Calculated properties

formula, space group, case, method, WF [eV]
SnCdCu₂Te₃Se, Cm, "(010) slab, outermost layer CdSnTeSe, subsurface Cu", r²SCAN+rVV10, 5.11